{"compound": "Cs2SrI4", "space_group": "#139", "method": "r2SCAN, of the electrons alone", "birefringence δ": 0.010, "refractive index n": 1.864}
{"compound": "RbScBr3", "space_group": "P63/mmc", "method": "r2SCAN+rVV10", "atomic volume [Å3/atom]": 31}